DFT results

With r2SCAN+DMFT at 600 K with no U on the anions, we obtain for CaTi2O4 (Cmcm) a ratio of DMFT to DFT optical spectral weight up to 0.5 eV of 82 %, a DMFT-calculated visible light transmission (VLT) through a 10 nm metal layer of 81 %, a DMFT solar absorptance of a flat surface of 67.7 %, a DMFT absorption coefficient at 5000 nm of 20.2 per μm, a 5000 nm optical reflectivity within DMFT of 76 % and a calculated paramagnetic-state gap in the dynamical mean-field theory calculation of optical properties of 0.0 eV.
Calculations on MgZnSSe (Pmm2) with r2SCAN yield an average κ_L at 300 K of 15.80 W m-1 K-1 and a directionally averaged lattice thermal conductivity at 300 K without isotope scattering of 16.73 W m-1 K-1.
Calculations on defect chalcopyrite manganese gallium selenide with r2SCAN yield a r.m.s. amplitude of thermal vibration of Mn along the c-axis at T = 298 K of 0.127 Å, a root mean square atomic displacement (Mn, ⊥ c, 298 K) of 0.113 Å, a r.m.s. amplitude of thermal vibration of Ga along the c-axis at T = 298 K of 0.102 Å, a root mean square atomic displacement (Ga, ⊥ c, 298 K) of 0.108 Å, a r.m.s. amplitude of thermal vibration of Se along the c-axis at T = 298 K of 0.107 Å and a root mean square atomic displacement (Se, ⊥ c, 298 K) of 0.107 Å.
Calculations on Ba2BiInO6 (Fm-3m) with r2SCAN yield a barium 5p occupation number per atom of 5.9, a centre of gravity of the occupied Ba 5p states with respect to the top of the valence band of -10.48 eV, a bismuth 6s occupation number per atom of 0.9, a centre of gravity of the occupied Bi 6s states with respect to the top of the valence band of -8.50 eV, a bismuth 6p occupation number per atom of 1.1 and a centre of gravity of the occupied Bi 6p states with respect to the top of the valence band of -3.82 eV.
Calculations on tetragonal Co₄Ti₅Zn (P4/mmm) with r2SCAN yield a resistivity–mean free path product along the worst axis of 187 ×10⁻¹⁶ Ω m².
With r2SCAN, we obtain for orthorhombic F₄KNaRb (Cmc2₁) a m_h* along a of 4.2 mₑ.
Calculations on monoclinic Hf₂K₂MgSe₆ (C2/m) with r2SCAN+rVV10 yield an electron effective mass m_n* (density of states) of 1.8 mₑ, a N_c at 300 K of 5.9e+19 per cm³, an energy separation to the next conduction band of 0.22 eV, a hole effective mass of 0.64 mₑ, a m_dh* of 1.7 mₑ and a N_v at 300 K of 5.4e+19 per cm³.
Calculations on Ti2V2W3Zn (P4mm) (spin-orbit: if heavy) with Eliashberg theory (on r2SCAN's linear response, with PBEsol's spin-orbit correction) yield a superconducting transition temperature from isotropic Eliashberg theory of 3.0 K, an anisotropic Eliashberg T_c (r2SCAN, with any spin-orbit correction) of 3.5 K, an EPC constant λ of 0.62, an Allen-Dynes logarithmic average frequency ω_ln (r2SCAN, any SOC correction included) of 17.1 meV, a γ (r2SCAN, with SOC correction if any) of 27.72 mJ/(mol K²) and a clean-limit λ_L (r2SCAN, SOC-corrected where applicable) of 58 nm.
With r2SCAN, we obtain for triclinic CuF₃Hg (P1̄) a magnetic moment per atom of 0.00 μB/atom.
Calculations on monoclinic Ga₃V₈ (C2/m) with r2SCAN yield a smallest vanadium–vanadium separation d_min of 2.50 Å and a minimum vanadium–gallium bond distance d_min of 2.63 Å.
Calculations on rhombohedral CdPbS₂ (R3m) with vdW-DF-C09 yield a calculated minimum direct band gap of 1.383 eV.
With r2SCAN, we obtain for NaRaH3 (Pm-3m) a V/N of 16.3 Å3/atom.
Calculations on a Ti substitutional on Ta in orthorhombic Pt₃Se₈Ta₂ (Pbam) (in the growth that favours it most) with r2SCAN with HSE06 band edges yield a defect formation energy of the 0 charge state for E_F at the valence band edge of 0.80 eV and a defect formation energy of the -1 charge state for E_F at the valence band edge of 0.93 eV.
Calculations on C13H12ClN3O3S (P-1) with r2SCAN+rVV10 yield a mean C Bader volume of 9.9 Å3, a mean H Bader volume of 5.5 Å3, a mean O Bader volume of 17.5 Å3, a mean N Bader volume of 14.2 Å3, a mean S Bader volume of 5.7 Å3 and a mean Cl Bader volume of 31.2 Å3.
With r2SCAN, we obtain for the (100) surface of monoclinic O₂Zr₅ (C2/c) a work function Φ of 3.31 eV.
Calculations on Hf4Nb3 (I4/mmm) with PET-OMat-S (machine-learned potential) yield a bulk elastic modulus of 115 GPa.
With r2SCAN+U, we obtain for rhombohedral CoGaO₄Yb (R3m) a conduction-band effective mass of 42.00 mₑ.
With r2SCAN, we obtain for monoclinic Cd₄HgS₂Se₂Te (Cm) a hole effective mass m_h* harmonically averaged over directions of 0.221 mₑ and a formation energy referenced to the Cm phases of Cd₄HgS₂Se₃ and Cd₄HgS₂Te₃ of 8.544 meV/atom.
With r2SCAN with HSE06 band edges, we obtain for a native O interstitial in rhombohedral O₁₂Sc₆Te (R3̄) a ZPL position for hole capture by a center of charge -1 of 2.97 eV and a classical hole capture barrier (q = -1) of 0.03 eV.
Calculations on Ti6Rh5Pt (Immm) with r2SCAN yield a magnetic moment per atom of 0.00 μB/atom.
With r2SCAN, we obtain for rhombohedral BiCa₃O₆ (R3̄) (remark: may be too low, without LO-TO splitting) a phonon cutoff frequency of 595 cm^-1.
With HSEsol, we obtain for 413 MAX phase AlN₃Ti₄ an enthalpy of formation of -1.70 eV/atom.
With r2SCAN, we obtain for orthorhombic Au₂CuSi (Imm2) an elastic constant C44 of 30.2 GPa, an elastic constant C55 of 20.5 GPa and an elastic constant C66 of 20.5 GPa.
Calculations on orthorhombic C₁₀H₁₄N₈O₅ (Pmmn) with HSE06 yield a calculated bandgap of 6.35 eV.